{"compound": "VAuGa", "space_group": "No. 12", "method": "r2SCAN", "Ga 4p orbital occupancy per atom": 2.4, "occupied Ga 4p band centre relative to E_F [eV]": -3.85}